Computed values

Within rev-vdW-DF2, Nb5S2 (I4/mmm) is found to have a volume of the unit cell (Z = 2) of 236.7 Å³.
BaAu2Se2 (P4_12_12) was studied in DFT (r2SCAN), where its volume of the unit cell equals 595.2 Å³, its number of atoms in the cell equals 20 and its volume per atom equals 29.76 Å³.
Within PET-OMat-S+D3(BJ) (machine-learned potential), W2Mo2S7Se (Cm) is found to have a volume of the unit cell of 428.2 Å³, a number of formula units Z of 2 and a volume per atom of 17.84 Å³.
Within r²SCAN+rVV10, Cs2SrCaTh2Cl14 (Cmcm) is found to have a volume of the unit cell of 2319 Å³ and a number of formula units Z of 4.
Sn2Si3CGe4 (R3m) was studied in DFT (PBEsol), where its volume of the unit cell (hexagonal axes, 30 atoms) equals 651.1 Å³.
CsMg4As3 (P4/mmm) was studied in hybrid DFT (HSE06), where its volume of the unit cell equals 216.8 Å³, its number of formula units Z equals 1 and its volume per atom equals 27.10 Å³.
Within Stillinger-Weber (force field), Cd3S2Se (P31m) is found to have a volume of the unit cell (12 atoms) of 309.1 Å³ and a volume per atom of 25.75 Å³.
Within DFT (r2SCAN), CoRh3Ir4 (C2/m) is found to have a volume of the unit cell of 219.2 Å³, a number of formula units Z of 2 and a volume per atom of 13.70 Å³.
BaTl2Te4 (Cccm) was studied in DFT (r2SCAN), where its volume of the unit cell equals 1111 Å³ and its number of atoms in the cell equals 28.
Within rSCAN, HfRu2Cd (P4/mmm) is found to have a volume of the unit cell (4 atoms) of 65.50 Å³ and a volume per atom of 16.37 Å³.
In3BP4 (P-43m) was studied in PBE+D3, where its volume of the unit cell (8 atoms) equals 175.3 Å³ and its volume per atom equals 21.91 Å³.
Na2CaOsCl8 (P2/m) was studied in r²SCAN+rVV10, where its volume of the unit cell (12 atoms) equals 299.2 Å³.
Within PET-OMAD-S (machine-learned potential), HfWVC3 (P3m1) is found to have a volume of the unit cell of 62.07 Å³ and a number of atoms in the cell of 6.
Y2GaSi (Pm) was studied in DFT-LDA, where its volume of the unit cell (Z = 1) equals 85.73 Å³ and its volume per atom equals 21.43 Å³.
Within PET-OMat-S (machine-learned potential), Hf4Se3S (C2) is found to have a volume of the unit cell of 302.3 Å³ and a number of formula units Z of 2.
Within AM05, TiTa2Ru (Immm) is found to have a volume of the unit cell (8 atoms) of 127.6 Å³ and a volume per atom of 15.95 Å³.
Within PET-OMat-S (machine-learned potential), Hf3TiTa4Si4 (Amm2) is found to have a volume of the unit cell of 423.7 Å³ and a number of formula units Z of 2.
Sr3NdTi4O12 (Pm) was studied in r²SCAN+U, where its volume of the unit cell equals 239.0 Å³ and its number of atoms in the cell equals 20.
Within r²SCAN+rVV10, Ba4CoO6 (R-3c) is found to have a volume of the unit cell (hexagonal axes, Z = 6) of 1087 Å³.
Cu2MgSnS4 (I-42m) was studied in r²SCAN+rVV10, where its volume of the unit cell (Z = 2) equals 325.8 Å³.
BaAg2As2 (I4/mmm) was studied in r²SCAN+SOC, where its volume of the unit cell equals 235.3 Å³ and its number of atoms in the cell equals 10.
ZrSnS4 (P-4m2) was studied in DFT (PBEsol), where its volume of the unit cell equals 552.0 Å³ and its number of formula units Z equals 4.
Within PET-OMat-S (machine-learned potential), NiPt3GeSi3 (Pm) is found to have a volume of the unit cell of 119.5 Å³ and a number of formula units Z of 1.
Within DFT (r2SCAN), Ca2Ag2IrO6 (C2/m) is found to have a volume of the unit cell of 356.0 Å³, a number of formula units Z of 2 and a volume per atom of 16.18 Å³.